Zn23Zr6B in Fm-3m / DFT (r2SCAN) / mean net atomic charge of Zr from Bader analysis 1.48 e / mean net atomic charge of Zn from Bader analysis -0.30 e / mean net atomic charge of B from Bader analysis -2.11 e
Cu2CaF6 in I4/mmm / r2SCAN+U / mean net atomic charge of Ca from Bader analysis 1.75 e / mean net atomic charge of Cu from Bader analysis 1.42 e / mean net atomic charge of F from Bader analysis -0.76 e
SrPd3S4 in Pm-3n / DFT (r2SCAN) / mean net atomic charge of Sr from Bader analysis 1.50 e / mean net atomic charge of Pd from Bader analysis 0.37 e / mean net atomic charge of S from Bader analysis -0.65 e
Ga2Ru2BaB in P4/mmm / DFT (r2SCAN) / mean net atomic charge of Ba from Bader analysis 1.22 e / mean net atomic charge of Ru from Bader analysis -0.46 e / mean net atomic charge of Ga from Bader analysis 0.00 e / mean net atomic charge of B from Bader analysis -0.31 e
AlIr2TaCa in I-4m2 / DFT (r2SCAN) / mean net atomic charge of Ca from Bader analysis 1.43 e / mean net atomic charge of Ta from Bader analysis 1.31 e / mean net atomic charge of Ir from Bader analysis -2.34 e / mean net atomic charge of Al from Bader analysis 1.95 e
dhcp Al / DFT (r2SCAN) / mean net atomic charge of Al from Bader analysis 0.00 e
Sn3Pd4Ba2Sb in P-4m2 / DFT (r2SCAN) / mean net atomic charge of Ba from Bader analysis 1.29 e / mean net atomic charge of Pd from Bader analysis -0.76 e / mean net atomic charge of Sn from Bader analysis 0.20 e / mean net atomic charge of Sb from Bader analysis -0.15 e
Ag3Mg2P3O12 in C2/c / DFT (r2SCAN) / mean net atomic charge of Ag from Bader analysis 0.96 e / mean net atomic charge of Mg from Bader analysis 1.78 e / mean net atomic charge of P from Bader analysis 3.87 e / mean net atomic charge of O from Bader analysis -1.50 e
Ti2V3Co in R-3m / DFT (r2SCAN) / mean net atomic charge of Ti from Bader analysis 1.16 e / mean net atomic charge of V from Bader analysis -0.17 e / mean net atomic charge of Co from Bader analysis -1.81 e
CrCs3S3 in Cmce / r2SCAN+rVV10 / mean net atomic charge of Cs from Bader analysis 0.78 e / mean net atomic charge of Cr from Bader analysis 1.29 e / mean net atomic charge of S from Bader analysis -1.21 e
C10H6Cl4CuI2N2 in C2/m / r2SCAN+rVV10 / mean net atomic charge of Cu from Bader analysis 1.06 e / mean net atomic charge of C from Bader analysis 0.20 e / mean net atomic charge of N from Bader analysis -1.29 e / mean net atomic charge of H from Bader analysis 0.12 e / mean net atomic charge of I from Bader analysis 0.19 e / mean net atomic charge of Cl from Bader analysis -0.40 e
ZnCu4Ni in C2/m / DFT (r2SCAN) / mean net atomic charge of Ni from Bader analysis -0.13 e / mean net atomic charge of Cu from Bader analysis -0.03 e / mean net atomic charge of Zn from Bader analysis 0.26 e
CuYbPbSe3 in Pnma / DFT (r2SCAN) / mean net atomic charge of Pb from Bader analysis 1.06 e / mean net atomic charge of Yb from Bader analysis 1.70 e / mean net atomic charge of Cu from Bader analysis 0.34 e / mean net atomic charge of Se from Bader analysis -1.03 e
ZnRh14Mn in Amm2 / DFT (r2SCAN) / mean net atomic charge of Mn from Bader analysis 0.87 e / mean net atomic charge of Rh from Bader analysis -0.09 e / mean net atomic charge of Zn from Bader analysis 0.45 e
GaTcTi2 in P4/mmm / DFT (r2SCAN) / mean net atomic charge of Ti from Bader analysis 1.24 e / mean net atomic charge of Tc from Bader analysis -1.43 e / mean net atomic charge of Ga from Bader analysis -1.05 e
Sr7H12Br2 in P-6 / DFT (r2SCAN) / mean net atomic charge of Sr from Bader analysis 1.51 e / mean net atomic charge of H from Bader analysis -0.74 e / mean net atomic charge of Br from Bader analysis -0.82 e